## GaAl$_{2}$P$_{2}$As [I$\bar{4}$m2, #119]
WC results
hole mass (harmonic mean over directions): 0.256 m_e